DFT results

Formula	Symmetry	Method	Result
C10H13N2O7Re	P-1	r2SCAN+rVV10	effective mass of electrons at an angle of 6° to the crystallographic b axis 6.5 m₀; electron effective mass me* at 19° from a 21 m₀; me* (20° from c*) 31 m₀
film of monoclinic LuNbO4(010) on orthorhombic Si2N2O(110)	-	r2SCAN+rVV10	W_sep 2.35 J/m2; minimum interfacial distance 1.69 Å; interface dipole potential step ΔV -1.21 eV
LiCuF2	R-3m	PBEsol+U	cell volume per atom 10.6 Å³ per atom
ScZnGa5	P4/mmm	r2SCAN	imaginary part of the interband dielectric function at 3 eV 16; imaginary part of the interband dielectric function at 5 eV 7.4
Ti4NiSi4	Pnma	r2SCAN	DOS at EF 0.56 per eV per atom
Gd6TcO12	R-3	r2SCAN	energy above the hull (EAH) 7 meV per atom; cohesion energy 6.69 eV atom⁻¹; theoretical density 7.69 g/cc
Cd2Ge2As3N	C2	r2SCAN+rVV10	cell volume per atom 21.3 Å³ per atom
CaPaCl6	C2/m	r2SCAN+rVV10	principal component of the electric field gradient at the calcium site -1.14 ×10²¹ V/m²; η of the EFG at Ca 0.15; abs(CQ) for Ca 1.12 MHz; max. NQR freq. (Ca) 0.240 MHz